DFT results

Compound	Symmetry	System	Functional	Remark	Result
Ca20Ge9Si3O44	P1	-	DFT (r2SCAN)	-	energy above the ground-state hull 12 meV/atom; cohesive energy E_c 5.70 eV atom⁻¹; density 3.65 g/cm3
RuSbTe (001)	P21	terminated by Te over Sb, from the bulk band edges	DFT (r2SCAN)	-	surface EA 3.83 eV
HgPdTl2Cl6	C2/m	-	DFT (r2SCAN)	-	static dielectric constant ε_0 11.2
Mn3Rh on amorphous Al2O3	-	-	DFT (r2SCAN)	a learned potential made the glass; this method failed a lab check: effective work function on HfO₂	effective work function 4.38 eV